Computed values

crystal  symmetry  method  Re(ε) at 633 nm  imaginary relative permittivity (2nk) at 633 nm
Ir1 La2 Ni3 Sb4  P-4m2  DFT-r2SCAN  0.70  16
HfTiMnFe  P4mm  DFT-r2SCAN  2.1  14
Cu1 Ga2  Fm-3m  DFT-r2SCAN  -0.09  17
YPdPtIn  P-3m1  DFT-r2SCAN  -3.8  11
C14 Laves phase ScRe2  -  DFT-r2SCAN  -3.5  33
LaAuIn3  I4mm  DFT-r2SCAN  -3.4  26
As1 Mg1 Pd3  C2/m  DFT-r2SCAN  -7.6  20
Ni2GaAl2  P-3m1  DFT-r2SCAN  2.3  16
Cu3 Sc2  Cmce  DFT-r2SCAN  -9.0  13
Ga1 La1 Rh2  Pmmn  DFT-r2SCAN  -0.35  26
Au1 Ge1 La4 O1  Cmcm  DFT-r2SCAN  -2.1  13
Mn2Fe3Ge  I41/amd  DFT-r2SCAN  -3.0  30
Al1 B8 Mg2 Ta1  P6/mmm  DFT-r2SCAN  -1.4  13
ScMoB4  Immm  DFT-r2SCAN  2.3  19
Ir2 Nb3 Ru3  Pmmm  DFT-r2SCAN  5.9  34
Pd5 Pt1 Sc2  Pbam  DFT-r2SCAN  25  25
Al1 B1 Cr1  Cmcm  DFT-r2SCAN  15  24
Hf1 Si2 Zr3  Fmm2  DFT-r2SCAN  3.4  19
AlHf4S8  F-43m  DFT-r2SCAN  3.9  1.4
As4 La1 Sc1 Y2  P2/m  r2SCAN+rVV10  9.0  10
Au1 Cu1 Ga2 Se4  I-42m  DFT-r2SCAN  7.9  5.2
C2 Co1 Fe1 La1  I-4m2  DFT-r2SCAN  3.9  19
C1 Co1 Mg1 Rh2  P4/mmm  DFT-r2SCAN  -5.8  27
Pd3 Y4 Zn1  Pmm2  DFT-r2SCAN  -4.1  14